Simulation summary

Task: estimate the HSE06 result for Al on Sn's site next to Sb on Sn's site in rutile SnO2 in P42/mnm (remark: shallow levels aren't counted).
Answer: upper limit of the stable charge-state range 1 e and lowest stable charge state q_min 0 e

Task: estimate the HSE06 result for the point defect V_Si in 4H-SiC (remark: v_Si can rearrange into a lower defect; shallow levels aren't counted).
Answer: upper limit of the stable charge-state range 0 e

Q: What does HSE06 give for the F_O–V_La center in hexagonal La2O3 in No. 164 (remark: the host may rearrange around F_O–v_La(+1); F_O–v_La can rearrange into a lower defect; shallow levels aren't counted)?
A: The upper limit of the stable charge-state range is 1 e.

Q: What does HSE06 give for the In_Ge–F_i center in diamond-cubic Ge in No. 227 (remark: shallow levels aren't counted)?
A: The upper limit of the stable charge-state range is 0 e and the lowest stable charge state q_min is -2 e.